Simulation summary

HgAl2Se4 (Fd-3m) by HSE06 with spin–orbit coupling -> intrinsic charge-carrier density (n_i, 900 K) 1.1e+16 cm⁻³
tetragonal Ag1 As2 In3 S2 (#115) by r²SCAN with spin–orbit coupling (remark: The undoped crystal's own electrons and holes change the coefficient by 10 μV/K or more up to 10¹⁸ per cm³ at 300 K, up to 10¹⁹ at 600 K and up to 10²⁰ at 900 K, and the second set's often at heavier doping and lower temperature too. Those values, of which some even have their sign reversed, hang on the gap, and on giving electrons and holes the same relaxation time. r2SCAN usually makes a gap too narrow) -> intrinsic charge-carrier density (n_i, 300 K) 4.9e+16 cm⁻³, intrinsic charge-carrier density (n_i, 600 K) 1.2e+18 cm⁻³, intrinsic charge-carrier density (n_i, 900 K) 5e+18 cm⁻³